First-principles data

formula; space group; case; theory; remark; result; experiment
Sr₂CaUO₆; C2/m; -; DFT (r2SCAN); -; theoretical E_g 2.47 eV; -
hexagonal close-packed zinc metal(10-10); -; 11.4 Å thick; RPBE; -; E_vac − E_F 4.13 eV; Zn (P63/mmc): work function 4.33 eV (polycrystal or average over low-index faces)
α-ZrSi; Pnma; -; PBEsol, quasi-harmonic to first order; -; "direction-averaged linear CTE at 300 K from PBEsol 7.2 ppm/K; mean linear CTE (300–1000 K, PBEsol) 7.9 ppm/K; GGA-PBEsol mean Grüneisen coefficient at 300 K 1.53"; ZrSi (phase not stated): linear thermal expansion coefficient 8.3 10⁻⁶/K
Sr₃AsCl₃; Pm-3m; -; DFT (r2SCAN); -; atomic volume 32.2 Å^3/atom; -
Rb₃LuCl₆; P2₁/c; -; DFT (PBE); -; total magnetic moment per atom 0.00 Bohr magnetons per atom; -
TiAl₂; P-3m1; -; DFT (PBEsol); -; "ρ 3.460 g/cm3; nearest-neighbor distance averaged over all atoms 2.814 angstrom; unit-cell edge length a 2.860 angstrom; unit-cell parameter c 6.898 angstrom; average nearest-neighbor distance at the 6-coordinate Ti site 2.814 angstrom"; TiAl2 (I41/amd): density 3.512 g/cm³ (X-ray density)
K₁₄Cd₉Tl₂₁; P-62m; -; DFT (r2SCAN); -; E_f -0.18 eV/atom; -
TaC₂O₄; Cm; -; r2SCAN+rVV10; without LO-TO splitting; highest phonon wavenumber at q = 0 (without LO–TO splitting) 1843 cm-1; -